Simulation summary

Ag$_{12}$BaSr$_2$ (space group Fmmm) by r2SCAN => cell volume (60 atoms) 1431 Å³
Mo$_2$Nb$_2$O$_{11}$ (space group P2$_1$2$_1$2) by r2SCAN => cell volume 423.6 Å³, number of atoms in the cell 30
Co$_2$MnNi$_5$ (space group Cmmm) by PBEsol => cell volume (Z = 2) 169.2 Å³
Au$_2$CaMg (space group C2/m) by SG4 => cell volume 169.7 Å³, number of formula units Z 2, volume per atom 21.21 Å³
Al3NP2 (space group Imm2) by PET-OMat-S (machine-learned potential) => cell volume (Z = 2) 201.2 Å³
Cs$_3$PaS$_8$ (space group I$\bar{4}$2m) by r2SCAN+rVV10 => cell volume (Z = 2) 759.6 Å³
C$_5$H$_{13}$Cl$_3$N$_2$Zn (space group P2$_1$) by SevenNet-0+D3(BJ) (machine-learned potential) => cell volume (48 atoms) 498.0 Å³, volume per atom 10.38 Å³
Co$_2$Cu$_6$Pd$_3$Pt$_5$ (space group P1) by EAM (force field) => cell volume (16 atoms) 211.9 Å³
rock-salt calcium telluride by PET-OMAD-S (machine-learned potential) => cell volume (8 atoms) 249.0 Å³, volume per atom 31.13 Å³
C$_2$HfMo$_2$Nb (space group P3m1) by WC => cell volume 80.87 Å³, number of formula units Z 1
C$_2$GaPTi$_4$ (space group P$\bar{6}$m2) by r2SCAN+SOC => cell volume (8 atoms) 105.0 Å³
HfAgGa (space group P-6m2) by r2SCAN => cell volume 53.50 Å³, number of formula units Z 1, volume per atom 17.83 Å³